Calculated properties

formula, symmetry, case, theory, remark, only stable charge [e]
diamond-cubic germanium, Fd-3m, Li at an interstitial site (Li_i), HSE06 hybrid DFT, shallow levels aren't counted, 1
wurtzite zinc oxide, -, substitutional Mg on the Zn site (Mg_Zn), HSE06 hybrid DFT, shallow levels aren't counted, 0